## Ba2HfIrO6 (space group Fm-3m)
r2SCAN results
colour CIELAB (L*): 46
colour CIELAB (a*): -3
colour CIELAB (b*): -5
colour CIELAB (C*): 6

## Ag2Au8Zn3 (space group Cmmm)
r2SCAN results
colour CIELAB (L*): 90
colour CIELAB (a*): 0.00
colour CIELAB (b*): 11
colour CIELAB (C*): 11

## stannite-type Cu2ZnGeTe4
r²SCAN+rVV10 results
colour CIELAB (L*): 64
colour CIELAB (a*): -4
colour CIELAB (b*): -4
colour CIELAB (C*): 5

## LaPtGe (space group P-6m2)
r2SCAN results
colour CIELAB (L*): 71
colour CIELAB (a*): 12
colour CIELAB (b*): 12
colour CIELAB (C*): 17